Crystal, Symmetry, Theory, Result, expt.
CaNb3O8, No. 8, DFT (r2SCAN), energy above the ground-state hull 97 meV/atom; cohesion energy 6.62 eV per atom; Fermi-level density of states 0.09 per eV per atom; Sommerfeld parameter γ from the bare DOS at E_F 2.4 mJ/(mol K²); crystallographic density D_x 4.30 g/cm³, -
Nd2Zn15Ge2, R-3m, DFT (r2SCAN), energy above the ground-state hull 74 meV/atom; Fermi-level density of states 0.23 per eV per atom; Sommerfeld parameter γ from the bare DOS at E_F 10.5 mJ/(mol K²); crystallographic density D_x 7.57 g/cm³, -
KSrRhO3, No. 12, DFT (r2SCAN), energy above the ground-state hull 49 meV/atom; cohesion energy 4.56 eV per atom; Fermi-level density of states 0.28 per eV per atom; Sommerfeld parameter γ from the bare DOS at E_F 3.96 mJ/(mol K²); crystallographic density D_x 4.80 g/cm³, -
Ca2ScMn6Si6, No. 139, DFT (r2SCAN), energy above the ground-state hull 31 meV/atom; cohesion energy 4.20 eV per atom; Fermi-level density of states 0.54 per eV per atom; Sommerfeld parameter γ from the bare DOS at E_F 19.2 mJ/(mol K²); crystallographic density D_x 4.11 g/cm³, -
Ca2Au6GeSi, No. 59, DFT (r2SCAN), energy above the ground-state hull 77 meV/atom; cohesion energy 3.79 eV per atom; Fermi-level density of states 0.29 per eV per atom; Sommerfeld parameter γ from the bare DOS at E_F 6.7 mJ/(mol K²); crystallographic density D_x 10.5 g/cm³; energy of formation including the spin-orbit interaction -0.486 eV per atom, -
NdCrB4, No. 55, DFT (r2SCAN), energy above the ground-state hull 0.0 meV/atom; Fermi-level density of states 0.05 per eV per atom; Sommerfeld parameter γ from the bare DOS at E_F 0.78 mJ/(mol K²); crystallographic density D_x 6.29 g/cm³; total magnetization excluding 4f moments 0.00 μB per formula unit, -
Ce2VWN6, P21/c, DFT (r2SCAN), energy above the ground-state hull 26 meV/atom; cohesion energy 6.19 eV per atom; Fermi-level density of states 0.34 per eV per atom; Sommerfeld parameter γ from the bare DOS at E_F 7.9 mJ/(mol K²); crystallographic density D_x 8.54 g/cm³; energy of formation including the spin-orbit interaction -1.259 eV per atom, -
MgCrRh6, No. 123, DFT (r2SCAN), energy above the ground-state hull 27 meV/atom; cohesion energy 4.91 eV per atom; Fermi-level density of states 1.00 per eV per atom; Sommerfeld parameter γ from the bare DOS at E_F 18.80 mJ/(mol K²); crystallographic density D_x 10.39 g/cm³, -
La2Au3Al4Sb, No. 115, DFT (r2SCAN), energy above the ground-state hull 115 meV/atom; cohesion energy 4.26 eV per atom; Fermi-level density of states 0.37 per eV per atom; Sommerfeld parameter γ from the bare DOS at E_F 8.7 mJ/(mol K²); crystallographic density D_x 8.47 g/cm³; energy of formation including the spin-orbit interaction -0.779 eV per atom, -
Pd12GaSn3, No. 123, DFT (r2SCAN), energy above the ground-state hull 20 meV/atom; cohesion energy 4.35 eV per atom; Fermi-level density of states 0.59 per eV per atom; Sommerfeld parameter γ from the bare DOS at E_F 22.2 mJ/(mol K²); crystallographic density D_x 11.27 g/cm³; energy of formation including the spin-orbit interaction -0.478 eV per atom, -
Sc6C2Sb3, No. 139, DFT (r2SCAN), energy above the ground-state hull 34 meV/atom; cohesion energy 5.19 eV per atom; Fermi-level density of states 0.36 per eV per atom; Sommerfeld parameter γ from the bare DOS at E_F 9.2 mJ/(mol K²); crystallographic density D_x 4.75 g/cm³; energy of formation including the spin-orbit interaction -0.918 eV per atom, -
Zr2Ir2Au, No. 127, DFT (r2SCAN), energy above the ground-state hull 62 meV/atom; cohesion energy 6.59 eV per atom; Fermi-level density of states 0.53 per eV per atom; Sommerfeld parameter γ from the bare DOS at E_F 6.25 mJ/(mol K²); crystallographic density D_x 13.85 g/cm³; energy of formation including the spin-orbit interaction -0.771 eV per atom, -
Sc2Hf4Ga3N3, No. 15, DFT (r2SCAN), energy above the ground-state hull 98 meV/atom; cohesion energy 5.99 eV per atom; Fermi-level density of states 0.25 per eV per atom; Sommerfeld parameter γ from the bare DOS at E_F 7.0 mJ/(mol K²); crystallographic density D_x 9.40 g/cm³; energy of formation including the spin-orbit interaction -1.286 eV per atom, -
La3Pt5Al6, No. 59, DFT (r2SCAN), energy above the ground-state hull 61 meV/atom; cohesion energy 5.51 eV per atom; Fermi-level density of states 0.53 per eV per atom; Sommerfeld parameter γ from the bare DOS at E_F 17.4 mJ/(mol K²); crystallographic density D_x 9.53 g/cm³; energy of formation including the spin-orbit interaction -1.095 eV per atom, -
CuTi3S6, R-3, DFT (r2SCAN), energy above the ground-state hull 32 meV/atom; cohesion energy 4.94 eV per atom; Fermi-level density of states 0.39 per eV per atom; Sommerfeld parameter γ from the bare DOS at E_F 9.2 mJ/(mol K²); crystallographic density D_x 3.75 g/cm³, -
La3Mg2Au2Si4, No. 71, DFT (r2SCAN), energy above the ground-state hull 25 meV/atom; cohesion energy 4.47 eV per atom; Fermi-level density of states 0.40 per eV per atom; Sommerfeld parameter γ from the bare DOS at E_F 10.3 mJ/(mol K²); crystallographic density D_x 6.49 g/cm³; energy of formation including the spin-orbit interaction -0.788 eV per atom, -
BaCuZnGa2, No. 119, DFT (r2SCAN), energy above the ground-state hull 84 meV/atom; cohesion energy 2.92 eV per atom; Fermi-level density of states 0.60 per eV per atom; Sommerfeld parameter γ from the bare DOS at E_F 7.10 mJ/(mol K²); crystallographic density D_x 6.33 g/cm³, -
Y3Pd2Al, P4/mmm, DFT (r2SCAN), energy above the ground-state hull 42 meV/atom; cohesion energy 4.76 eV per atom; Fermi-level density of states 0.58 per eV per atom; Sommerfeld parameter γ from the bare DOS at E_F 8.22 mJ/(mol K²); crystallographic density D_x 6.31 g/cm³, -
La5Ga, C2/m, DFT (r2SCAN), energy above the ground-state hull 58 meV/atom; cohesion energy 3.94 eV per atom; Fermi-level density of states 1.07 per eV per atom; Sommerfeld parameter γ from the bare DOS at E_F 15.12 mJ/(mol K²); crystallographic density D_x 6.13 g/cm³, -
Ta2Nb5Ir, No. 139, DFT (r2SCAN), energy above the ground-state hull 21 meV/atom; cohesion energy 7.14 eV per atom; Fermi-level density of states 0.64 per eV per atom; Sommerfeld parameter γ from the bare DOS at E_F 12.00 mJ/(mol K²); crystallographic density D_x 12.18 g/cm³; energy of formation including the spin-orbit interaction -0.249 eV per atom, -
LaPt4Si12, Im-3, DFT (r2SCAN), energy above the ground-state hull 45 meV/atom; cohesion energy 5.33 eV per atom; Fermi-level density of states 0.56 per eV per atom; Sommerfeld parameter γ from the bare DOS at E_F 22.6 mJ/(mol K²); crystallographic density D_x 7.10 g/cm³; energy of formation including the spin-orbit interaction -0.470 eV per atom, -
CeU3O8, No. 65, r2SCAN+U, energy above the ground-state hull 0.0 meV/atom; Fermi-level density of states 0.09 per eV per atom; Sommerfeld parameter γ from the bare DOS at E_F 2.5 mJ/(mol K²); crystallographic density D_x 9.93 g/cm³, -
SrPd4Ga8, I4/mmm, DFT (r2SCAN), energy above the ground-state hull 77 meV/atom; cohesion energy 3.66 eV per atom; Fermi-level density of states 0.32 per eV per atom; Sommerfeld parameter γ from the bare DOS at E_F 9.9 mJ/(mol K²); crystallographic density D_x 8.19 g/cm³, -
Zr6In2ON, I4/mmm, DFT (r2SCAN), energy above the ground-state hull 101 meV/atom; cohesion energy 5.77 eV per atom; Fermi-level density of states 0.84 per eV per atom; Sommerfeld parameter γ from the bare DOS at E_F 19.7 mJ/(mol K²); crystallographic density D_x 7.30 g/cm³, -
MgRhPdZn, No. 216, DFT (r2SCAN), energy above the ground-state hull 1 meV/atom; cohesion energy 3.78 eV per atom; Fermi-level density of states 0.29 per eV per atom; Sommerfeld parameter γ from the bare DOS at E_F 2.68 mJ/(mol K²); crystallographic density D_x 8.74 g/cm³, -
BaMg5Ga3, No. 63, DFT (r2SCAN), energy above the ground-state hull 24 meV/atom; cohesion energy 2.38 eV per atom; Fermi-level density of states 0.39 per eV per atom; Sommerfeld parameter γ from the bare DOS at E_F 8.37 mJ/(mol K²); crystallographic density D_x 3.54 g/cm³, -
ZrTi3Ru4, No. 47, DFT (r2SCAN), energy above the ground-state hull 36 meV/atom; cohesion energy 6.39 eV per atom; Fermi-level density of states 0.25 per eV per atom; Sommerfeld parameter γ from the bare DOS at E_F 4.64 mJ/(mol K²); crystallographic density D_x 8.75 g/cm³, -
Sr2CaN, No. 71, r2SCAN+rVV10, energy above the ground-state hull 91 meV/atom; cohesion energy 3.25 eV per atom; Fermi-level density of states 0.53 per eV per atom; Sommerfeld parameter γ from the bare DOS at E_F 5.04 mJ/(mol K²); crystallographic density D_x 2.95 g/cm³, -
ZrWAl, No. 166, DFT (r2SCAN), energy above the ground-state hull 62 meV/atom; cohesion energy 6.06 eV per atom; Fermi-level density of states 0.49 per eV per atom; Sommerfeld parameter γ from the bare DOS at E_F 3.48 mJ/(mol K²); crystallographic density D_x 9.17 g/cm³; energy of formation including the spin-orbit interaction -0.302 eV per atom, -
EuO, No. 225, DFT (r2SCAN), energy above the ground-state hull 0.0 meV/atom; cohesion energy 5.54 eV per atom; Fermi-level density of states 0.47 per eV per atom; Sommerfeld parameter γ from the bare DOS at E_F 2.20 mJ/(mol K²); crystallographic density D_x 8.68 g/cm³, "density = 8.16 g/cm³ (cubic, theoretical density)"
LaAl11, No. 141, DFT (r2SCAN), energy above the ground-state hull 36 meV/atom; cohesion energy 3.75 eV per atom; Fermi-level density of states 0.46 per eV per atom; Sommerfeld parameter γ from the bare DOS at E_F 13.1 mJ/(mol K²); crystallographic density D_x 3.33 g/cm³, -
Zr4GaSnN2, No. 187, DFT (r2SCAN), energy above the ground-state hull 90 meV/atom; cohesion energy 6.04 eV per atom; Fermi-level density of states 0.41 per eV per atom; Sommerfeld parameter γ from the bare DOS at E_F 7.84 mJ/(mol K²); crystallographic density D_x 7.23 g/cm³; energy of formation including the spin-orbit interaction -1.239 eV per atom, -